Simulation summary

Task: estimate the PBE result for cubic PtGaSi (space group F-43m, No. 216).
Answer: ΔHf -0.51 eV per atom

Task: estimate the r²SCAN result for CaB6 (space group Pm-3m).
Answer: ΔHf -0.48 eV per atom
In experiments on it, the formation enthalpy is -28.6 kcal/mol (298 K).

Task: estimate the PBEsol result for monoclinic Na4Ti3OsO12 (space group Pc, No. 7).
Answer: ΔHf -2.21 eV per atom

Task: estimate the r²SCAN result for tetragonal TaVOs (space group I4mm, No. 107).
Answer: ΔHf -0.36 eV per atom

Q: What does HSEsol give for CsAlTeS (space group Ima2)?
A: The ΔHf is -1.11 eV per atom.

Task: estimate the r²SCAN result for tetragonal BeGa2S4 (space group I-42m, No. 121).
Answer: ΔHf -0.95 eV per atom

Task: estimate the PET-MAD-S 1.6 (machine-learned potential) result for orthorhombic Ta5NbC6 (space group Pmmm, No. 47).
Answer: ΔHf -0.73 eV per atom

Q: What does PET-MAD-S 1.6 (machine-learned potential) give for tetragonal NbIn (space group I41/amd, No. 141)?
A: The ΔHf is 0.01 eV per atom.

Q: What does r2SCAN+rVV10 give for monoclinic Sc2MoO6 (space group C2, No. 5)?
A: The ΔHf is -3.02 eV per atom.

Q: What does SevenNet-l3i5 (machine-learned potential) give for tetragonal CaGaC (space group P4/nmm, No. 129)?
A: The ΔHf is 0.26 eV per atom.

Task: estimate the r²SCAN result for rock salt NdN.
Answer: ΔHf -1.60 eV per atom
As measured, it has a formation enthalpy of -327 kJ/mol (rock salt).

Task: estimate the LDA result for tetragonal Pt2CuAl (space group I-4m2, No. 119).
Answer: ΔHf -0.56 eV per atom

Task: estimate the r²SCAN result for orthorhombic LiHS (space group Ama2, No. 40).
Answer: ΔHf -0.87 eV per atom
In the lab, LiHS (phase not stated) shows a formation enthalpy of -0.8789 eV/atom.

Task: estimate the r²SCAN result for L12 ZrIr3 (space group Pm-3m).
Answer: ΔHf -0.80 eV per atom

Task: estimate the r²SCAN result for IrAs2 (space group Fm-3m).
Answer: ΔHf -0.19 eV per atom

Task: estimate the LDA result for orthorhombic PtPdGeSi (space group Pmc21, No. 26) (remark: doubtful: it includes the strain energy of another functional's geometry).
Answer: ΔHf -0.56 eV per atom

Task: estimate the PBE result for monoclinic MgScAlO4 (space group P2/m, No. 10).
Answer: ΔHf -3.09 eV per atom

Q: What does r²SCAN give for Sr2NdTaO6 (space group P21/c)?
A: The ΔHf is -3.37 eV per atom.

Q: What does PBE give for rhombohedral Ba3AuO2I3 (space group R32, No. 155)?
A: The ΔHf is -1.86 eV per atom.

Q: What does r²SCAN give for tetragonal HfZrPdH2 (space group I4mm, No. 107)?
A: The ΔHf is -0.57 eV per atom.

Task: estimate the PBEsol result for tetragonal HfTa2C3 (space group I4/mmm, No. 139).
Answer: ΔHf -0.80 eV per atom

Task: estimate the PBE result for SrLaCu2O4 (space group I-42m).
Answer: ΔHf -1.94 eV per atom

Q: What does r²SCAN give for beta-NaLiSO4?
A: The ΔHf is -2.01 eV per atom.

Q: What does LDA give for BePbSnSe3 (space group P3m1) (remark: doubtful: it includes the strain energy of another functional's geometry)?
A: The ΔHf is -0.35 eV per atom.